DFT results

* GaAlPSb [R3m]: GGA-PBE unit cell volume (hexagonal axes) 305.5 Å³, number of formula units Z 3, volume per atom 25.46 Å³
* MoPbTeO6 [P-42_1m]: r2SCAN meta-GGA unit cell volume (Z = 2) 280.4 Å³, volume per atom 15.58 Å³
* ordered Hf1.5Ti0.5CS [P-3m1]: r2SCAN meta-GGA unit cell volume 227.7 Å³, number of atoms in the cell 16
* C16 Zr2Ni [I4/mcm]: r2SCAN+rVV10 unit cell volume 217.4 Å³, number of atoms in the cell 12, volume per atom 18.12 Å³